Computed values

Within r2SCAN+rVV10, Cs2ThI5Cl (I4mm) is found to have a density of 4.74 g/cm³.
Within r2SCAN+U, Mg4Mo3O12 (Pnma) is found to have a net moment of 0.00 μB/atom.